Calculated properties

At the GGA-PBEsol level, Li2IrPt (P-6m2) shows an electron-phonon resistivity at 300 K of 7.5 μΩ-cm.
At the r2SCAN meta-GGA level, YSiH (Cmcm, orthorhombic) shows an electron-phonon resistivity at 300 K of 18.5 μΩ-cm.
According to r2SCAN meta-GGA, ε-HfH2 (I4/mmm) (+0.8% biaxial strain in the (001) plane) has an electron-phonon resistivity at 300 K of 12.2 μΩ-cm.
At the GGA-PBEsol level, RuMo (R3̄m, rhombohedral) (fixed RuRh cell) shows an electron-phonon resistivity at 300 K of 10.6 μΩ-cm.
According to GGA-PBEsol, CsCl-type CaPd (Pm-3m) has an electron-phonon resistivity at 300 K of 7.5 μΩ-cm.
At the GGA-PBEsol level, C15 ZrMo2 (Fd-3m) shows an electron-phonon resistivity at 300 K of 12.8 μΩ-cm.
At the r2SCAN meta-GGA level, ZrWC₂ (P6̄m2, hexagonal) shows an electron-phonon resistivity at 300 K of 26.0 μΩ-cm.
At the GGA-PBEsol level, tungsten (Im3̄m, cubic) (biaxially strained by +1% in the (111) plane) shows an electron-phonon resistivity at 300 K of 5.5 μΩ-cm. Experimentally, unstrained W (bcc, Im-3m) has a resistivity of 5.65 μΩ cm (300 K).
According to r2SCAN meta-GGA, ThRhAl (P6̄2m, hexagonal) has an electron-phonon resistivity at 300 K of 45.2 μΩ-cm.
At the GGA-PBEsol level, TiTaN (P3m1) (on the lattice of TiWN) shows an electron-phonon resistivity at 300 K of 16.8 μΩ-cm.
At the GGA-PBEsol level, BaNi₂Ge (Pmmn, orthorhombic) shows an electron-phonon resistivity at 300 K of 22.2 μΩ-cm.
According to GGA-PBEsol, Hf2TiC3 (P-3m1) (on the lattice of Ta2TiC3) has an electron-phonon resistivity at 300 K of 10.5 μΩ-cm.